Simulation summary

RbAg2CuTe2 in C2/m | r²SCAN+rVV10 | unit-cell volume: 648.2 Å³ | number of atoms in the cell: 24
cubic La4Mn3O12 in Im-3m, No. 229 | DFT (r2SCAN) | unit cell volume (38 atoms): 446.5 Å³ | volume per atom: 11.75 Å³